First-principles data

* CoSe in Pmmn: r2SCAN+rVV10 total spin moment 0.00 μB/formula unit
* AgIO₃ in C2: PBEsol magnetic moment 0.00 μB/formula unit
* Mo₃Mg₂O₈ in P6₃mc: r2SCAN+U net magnetic moment 0.00 μB/formula unit
* CuBi₂Cs₄Cl₁₂ in C2/m: r2SCAN+rVV10 total magnetic moment 0.00 μB per formula unit
* IrSi₃P₃ in Cm: r2SCAN total spin moment 0.00 μB/formula unit
* Cs₃H₂F in P4/mmm: r2SCAN+rVV10 magnetic moment 0.00 μB per formula unit
* CdFeRhSc in I4̄m2: r2SCAN (remark: doubtful: it relaxed to a cell whose proportions differ from the given one's by over 8%; another spin order may be lower) magnetic moment 2.44 μB per formula unit
* Ni₄MgCaO₈ in I4̄: r2SCAN (remark: another spin order may be lower) total magnetic moment 4.00 μB per formula unit
* PNi₂GaO₆ in R3: HSE06 total spin moment 0.00 μB per formula unit
* Pd₉Hf₃K₂P₇ in P6̄: r2SCAN total magnetic moment per formula unit 0.00 μB
* beta-GaTe: HSE06+D3 total spin moment 0.00 μB/formula unit
* K₂(SO₃F)(HSO₄)·2H₂O in Pc: r2SCAN+rVV10 total magnetic moment 0.00 μB per formula unit